Compound & Space group & Case & Functional & Adsorption energy of O by RPBE [eV] \\
\hline
orthorhombic Ta$_{2}$ZrC$_{3}$ & Immm, #71 & (010) slab & RPBE & 0.019 \\
tetragonal Nb$_{5}$Se$_{4}$ & I4/m, #87 & (110) slab & RPBE & -0.603 \\